Computed values

HSE06 + spin-orbit coupling run on Ca2ZnSbN (space group P4/mmm, tetragonal) finished: undoped carriers of each sign (300 K) = 2.1e+20 per cm³, undoped carriers of each sign (600 K) = 2.2e+20 per cm³, undoped carriers of each sign (900 K) = 2.5e+20 per cm³
HSE06 + spin-orbit coupling run on Ta3S5 (space group P1) finished: undoped carriers of each sign (300 K) = 2.7e+19 per cm³, undoped carriers of each sign (600 K) = 6.4e+19 per cm³, undoped carriers of each sign (900 K) = 1.2e+20 per cm³
HSE06 + spin-orbit coupling run on BaMoON2 (space group C222_1, orthorhombic) finished: undoped carriers of each sign (900 K) = 2.8e+15 per cm³
r²SCAN + spin-orbit coupling run on 3R-ZrCl2 (space group R3m, rhombohedral) (remark: The undoped crystal's own electrons and holes change the coefficient by 10 μV/K or more up to 10¹⁸ per cm³ at 900 K, and the second set's often at heavier doping and lower temperature too. Those values hang on the gap, and on giving electrons and holes the same relaxation time. r2SCAN usually makes a gap too narrow. HSE06 gives these bands a gap of 1.36 eV) finished: undoped carriers of each sign (600 K) = 1.8e+16 per cm³, undoped carriers of each sign (900 K) = 8.6e+17 per cm³
r²SCAN + spin-orbit coupling run on Ag3InGa2Se6 (space group I-4, tetragonal) (remark: The undoped crystal's own electrons and holes change the coefficient by 10 μV/K or more up to 10¹⁹ per cm³ at 900 K, and the second set's often at heavier doping and lower temperature too. Those values, of which some even have their sign reversed, hang on the gap, and on giving electrons and holes the same relaxation time. r2SCAN usually makes a gap too narrow. HSE06 gives these bands a gap of 1.21 eV) finished: undoped carriers of each sign (600 K) = 1.9e+16 per cm³, undoped carriers of each sign (900 K) = 3.9e+17 per cm³
r²SCAN + spin-orbit coupling run on CdSiAsP (space group I2_12_12_1, orthorhombic) finished: undoped carriers of each sign (900 K) = 6.3e+15 per cm³
HSE06 + spin-orbit coupling run on Cd5SeS4 (space group R3m) finished: undoped carriers of each sign (900 K) = 1e+15 per cm³
r²SCAN + spin-orbit coupling run on Ga3AsTeSe2 (space group Cm) (remark: The undoped crystal's own electrons and holes change the coefficient by 10 μV/K or more up to 10¹⁸ per cm³ at 600 K and up to 10¹⁹ at 900 K, and the second set's often at heavier doping and lower temperature too. Those values, of which some even have their sign reversed, hang on the gap, and on giving electrons and holes the same relaxation time. r2SCAN usually makes a gap too narrow. HSE06 gives these bands a gap of 0.85 eV) finished: undoped carriers of each sign (300 K) = 1.2e+15 per cm³, undoped carriers of each sign (600 K) = 2.4e+17 per cm³, undoped carriers of each sign (900 K) = 1.9e+18 per cm³
r²SCAN + spin-orbit coupling run on MgPtO3 (space group R3c, rhombohedral) (remark: The undoped crystal's own electrons and holes change the coefficient by 10 μV/K or more up to 10¹⁸ per cm³ at 900 K, and the second set's often at heavier doping and lower temperature too. Those values hang on the gap, and on giving electrons and holes the same relaxation time. r2SCAN usually makes a gap too narrow. HSE06 gives these bands a gap of 2.71 eV) finished: undoped carriers of each sign (900 K) = 1.1e+17 per cm³
r²SCAN + spin-orbit coupling run on Ba4ZrN4 (space group P-1, triclinic) (remark: The undoped crystal's own electrons and holes change the coefficient by 10 μV/K or more up to 10¹⁸ per cm³ at 900 K, and the second set's often at heavier doping and lower temperature too. Those values hang on the gap, and on giving electrons and holes the same relaxation time. r2SCAN usually makes a gap too narrow) finished: undoped carriers of each sign (600 K) = 4.7e+14 per cm³, undoped carriers of each sign (900 K) = 7.5e+16 per cm³
HSE06 + spin-orbit coupling run on Ag2CuPTe4 (space group I-4, tetragonal) finished: undoped carriers of each sign (300 K) = 5e+15 per cm³, undoped carriers of each sign (600 K) = 7e+17 per cm³, undoped carriers of each sign (900 K) = 5.6e+18 per cm³
r²SCAN + spin-orbit coupling run on ZrNb3O6 (space group R-3) (remark: The undoped crystal's own electrons and holes change the coefficient by 10 μV/K or more up to 10¹⁸ per cm³ at 900 K, and the second set's often at heavier doping and lower temperature too. Those values hang on the gap, and on giving electrons and holes the same relaxation time. r2SCAN usually makes a gap too narrow. HSE06 gives these bands a gap of 1.93 eV) finished: undoped carriers of each sign (600 K) = 5.8e+15 per cm³, undoped carriers of each sign (900 K) = 5.1e+17 per cm³
r²SCAN + spin-orbit coupling run on NiHg4 (space group Im-3m, cubic) (remark: The undoped crystal's own electrons and holes change the coefficient by 10 μV/K or more up to 10²¹ per cm³ at 300 K, up to 10²¹ at 600 K and up to 10²¹ at 900 K, and the second set's often at heavier doping and lower temperature too. Those values hang on the overlap, and on giving electrons and holes the same relaxation time) finished: undoped carriers of each sign (300 K) = 1.3e+21 per cm³, undoped carriers of each sign (600 K) = 1.3e+21 per cm³, undoped carriers of each sign (900 K) = 1.4e+21 per cm³
r²SCAN + spin-orbit coupling run on BaAu2SnS4 (space group C222_1, orthorhombic) (remark: The undoped crystal's own electrons and holes change the coefficient by 10 μV/K or more up to 10¹⁸ per cm³ at 900 K, and the second set's often at heavier doping and lower temperature too. Those values hang on the gap, and on giving electrons and holes the same relaxation time. r2SCAN usually makes a gap too narrow. HSE06 gives these bands a gap of 1.40 eV) finished: undoped carriers of each sign (600 K) = 2.9e+15 per cm³, undoped carriers of each sign (900 K) = 1.3e+17 per cm³
r²SCAN + spin-orbit coupling run on Sr2IrTaO6 (space group C2/m) finished: undoped carriers of each sign (900 K) = 1.1e+16 per cm³
r²SCAN + spin-orbit coupling run on Y4TiO4Se4 (space group C2/m, monoclinic) (remark: The undoped crystal's own electrons and holes change the coefficient by 10 μV/K or more up to 10¹⁸ per cm³ at 600 K and up to 10²⁰ at 900 K, and the second set's often at heavier doping and lower temperature too. Those values, of which some even have their sign reversed, hang on the gap, and on giving electrons and holes the same relaxation time. r2SCAN usually makes a gap too narrow. HSE06 gives these bands a gap of 1.18 eV) finished: undoped carriers of each sign (300 K) = 2.8e+14 per cm³, undoped carriers of each sign (600 K) = 5e+17 per cm³, undoped carriers of each sign (900 K) = 7.8e+18 per cm³
r²SCAN + spin-orbit coupling run on Ba2ZnN2 (space group I4/mmm, tetragonal) (remark: The undoped crystal's own electrons and holes change the coefficient by 10 μV/K or more up to 10¹⁸ per cm³ at 600 K and up to 10¹⁹ at 900 K, and the second set's often at heavier doping and lower temperature too. Those values, of which some even have their sign reversed, hang on the gap, and on giving electrons and holes the same relaxation time. r2SCAN usually makes a gap too narrow. HSE06 gives these bands a gap of 1.21 eV) finished: undoped carriers of each sign (600 K) = 2.1e+17 per cm³, undoped carriers of each sign (900 K) = 4e+18 per cm³
HSE06 + spin-orbit coupling run on Ba3Cd2Sb4 (space group C2/m) finished: undoped carriers of each sign (300 K) = 4.8e+19 per cm³, undoped carriers of each sign (600 K) = 8.4e+19 per cm³, undoped carriers of each sign (900 K) = 1.2e+20 per cm³
HSE06 + spin-orbit coupling run on Ba4Bi2O (space group I4/mmm) finished: undoped carriers of each sign (300 K) = 3.6e+14 per cm³, undoped carriers of each sign (600 K) = 1.2e+17 per cm³, undoped carriers of each sign (900 K) = 1.2e+18 per cm³
r²SCAN + spin-orbit coupling run on Ge3Te2Se (space group P3m1, trigonal) (remark: The undoped crystal's own electrons and holes change the coefficient by 10 μV/K or more up to 10¹⁸ per cm³ at 600 K and up to 10¹⁹ at 900 K, and the second set's often at heavier doping and lower temperature too. Those values, of which some even have their sign reversed, hang on the gap, and on giving electrons and holes the same relaxation time. r2SCAN usually makes a gap too narrow. HSE06 gives these bands a gap of 0.57 eV) finished: undoped carriers of each sign (300 K) = 3e+15 per cm³, undoped carriers of each sign (600 K) = 6.6e+17 per cm³, undoped carriers of each sign (900 K) = 5.9e+18 per cm³
r²SCAN + spin-orbit coupling run on BeGeSb2 (space group I-42d, tetragonal) (remark: The undoped crystal's own electrons and holes change the coefficient by 10 μV/K or more up to 10¹⁹ per cm³ at 300 K, up to 10¹⁹ at 600 K and up to 10²⁰ at 900 K, and the second set's often at heavier doping and lower temperature too. Those values hang on the gap, and on giving electrons and holes the same relaxation time. r2SCAN usually makes a gap too narrow. HSE06 gives these bands a gap of 0.36 eV) finished: undoped carriers of each sign (300 K) = 3.4e+18 per cm³, undoped carriers of each sign (600 K) = 1.4e+19 per cm³, undoped carriers of each sign (900 K) = 3.1e+19 per cm³
r²SCAN + spin-orbit coupling run on ordered Mg0.2Hg0.8Te (space group I-4m2, tetragonal) (remark: The undoped crystal's own electrons and holes change the coefficient by 10 μV/K or more up to 10¹⁹ per cm³ at 300 K, up to 10¹⁹ at 600 K and up to 10²⁰ at 900 K, and the second set's often at heavier doping and lower temperature too. Those values, of which some even have their sign reversed, hang on the gap, and on giving electrons and holes the same relaxation time. r2SCAN can close a real gap. HSE06 gives these bands a gap of 0.22 eV) finished: undoped carriers of each sign (300 K) = 6.5e+17 per cm³, undoped carriers of each sign (600 K) = 2.9e+18 per cm³, undoped carriers of each sign (900 K) = 7.2e+18 per cm³
r²SCAN + spin-orbit coupling run on Cu2MgRh4S8 (space group R-3m) (remark: The undoped crystal's own electrons and holes change the coefficient by 10 μV/K or more up to 10¹⁸ per cm³ at 300 K, up to 10²⁰ at 600 K and up to 10²¹ at 900 K, and the second set's often at heavier doping and lower temperature too. Those values, of which some even have their sign reversed, hang on the gap, and on giving electrons and holes the same relaxation time. r2SCAN usually makes a gap too narrow. HSE06 gives these bands a gap of 0.98 eV) finished: undoped carriers of each sign (300 K) = 1.7e+17 per cm³, undoped carriers of each sign (600 K) = 1.3e+19 per cm³, undoped carriers of each sign (900 K) = 7.1e+19 per cm³
r²SCAN + spin-orbit coupling run on Li3PrBi2 (space group P-3m1, trigonal) (remark: The undoped crystal's own electrons and holes change the coefficient by 10 μV/K or more up to 10²⁰ per cm³ at 300 K, up to 10²⁰ at 600 K and up to 10²⁰ at 900 K, and the second set's often at heavier doping and lower temperature too. Those values, of which some even have their sign reversed, hang on the overlap, and on giving electrons and holes the same relaxation time. r2SCAN can close a real gap. In the DFT code and without spin-orbit coupling, HSE06 gives these bands no gap) finished: undoped carriers of each sign (300 K) = 1.9e+20 per cm³, undoped carriers of each sign (600 K) = 2.2e+20 per cm³, undoped carriers of each sign (900 K) = 2.7e+20 per cm³
r²SCAN + spin-orbit coupling run on Zr2CuGe4 (space group Cmcm, orthorhombic) (remark: The undoped crystal's own electrons and holes change the coefficient by 10 μV/K or more up to 10²¹ per cm³ at 300 K, up to 10²¹ at 600 K and up to 10²¹ at 900 K, and the second set's often at heavier doping and lower temperature too. Those values hang on the overlap, and on giving electrons and holes the same relaxation time) finished: undoped carriers of each sign (300 K) = 3.7e+21 per cm³, undoped carriers of each sign (600 K) = 3.7e+21 per cm³, undoped carriers of each sign (900 K) = 3.8e+21 per cm³
r²SCAN + spin-orbit coupling run on luzonite-type In0.75Ga0.25As (space group P-43m, cubic) (remark: The undoped crystal's own electrons and holes change the coefficient by 10 μV/K or more up to 10¹⁸ per cm³ at 300 K, up to 10¹⁹ at 600 K and up to 10¹⁹ at 900 K, and the second set's often at heavier doping and lower temperature too. Those values, of which some even have their sign reversed, hang on the gap, and on giving electrons and holes the same relaxation time. r2SCAN usually makes a gap too narrow. HSE06 gives these bands a gap of 0.48 eV) finished: undoped carriers of each sign (300 K) = 3.2e+16 per cm³, undoped carriers of each sign (600 K) = 5.5e+17 per cm³, undoped carriers of each sign (900 K) = 2.1e+18 per cm³
r²SCAN + spin-orbit coupling run on RuSi2 (space group Cmce, orthorhombic) (remark: The undoped crystal's own electrons and holes change the coefficient by 10 μV/K or more up to 10¹⁸ per cm³ at 900 K, and the second set's often at heavier doping and lower temperature too. Those values hang on the gap, and on giving electrons and holes the same relaxation time. HSE06 gives these bands a gap of 1.13 eV) finished: undoped carriers of each sign (600 K) = 2.4e+16 per cm³, undoped carriers of each sign (900 K) = 7.9e+17 per cm³
r²SCAN + spin-orbit coupling run on Y3Pd2Si3 (space group Cmcm, orthorhombic) (remark: The undoped crystal's own electrons and holes change the coefficient by 10 μV/K or more up to 10²¹ per cm³ at 300 K, up to 10²¹ at 600 K and up to 10²¹ at 900 K, and the second set's often at heavier doping and lower temperature too. Those values hang on the overlap, and on giving electrons and holes the same relaxation time. HSE06 gives these bands no gap) finished: undoped carriers of each sign (300 K) = 3.5e+21 per cm³, undoped carriers of each sign (600 K) = 3.5e+21 per cm³, undoped carriers of each sign (900 K) = 3.5e+21 per cm³
HSE06 + spin-orbit coupling run on Cu2BeGeS4 (space group I-42m, tetragonal) finished: undoped carriers of each sign (900 K) = 9.1e+15 per cm³
r²SCAN + spin-orbit coupling run on AgPt2Se3 (space group P-3m1) (remark: The undoped crystal's own electrons and holes change the coefficient by 10 μV/K or more up to 10¹⁹ per cm³ at 300 K, up to 10²⁰ at 600 K and up to 10²¹ at 900 K, and the second set's often at heavier doping and lower temperature too. Those values, of which some even have their sign reversed, hang on the gap, and on giving electrons and holes the same relaxation time. r2SCAN usually makes a gap too narrow. HSE06 gives these bands a gap of 0.55 eV) finished: undoped carriers of each sign (300 K) = 5.5e+17 per cm³, undoped carriers of each sign (600 K) = 1.9e+19 per cm³, undoped carriers of each sign (900 K) = 8.3e+19 per cm³
HSE06 + spin-orbit coupling run on FeTa2S6 (space group Cm, monoclinic) finished: undoped carriers of each sign (900 K) = 1.1e+16 per cm³
HSE06 + spin-orbit coupling run on Sr3Si2P4 (space group C2/c, monoclinic) finished: undoped carriers of each sign (900 K) = 8.5e+15 per cm³